crystal  symmetry  functional  remark  lattice thermal conductivity anisotropy κ_max/κ_min at 300 K (r2SCAN+U)  smallest principal value of the r2SCAN+U lattice thermal conductivity tensor at 300 K [W/(m·K)]  r2SCAN+U BTE lattice thermal conductivity κ_lat at 300 K, averaged over x, y and z [W/(m·K)]
Mg30CoAlO32  P4/mmm  Boltzmann equation in r2SCAN+U  without scattering by spins  1.02  25.05  25.23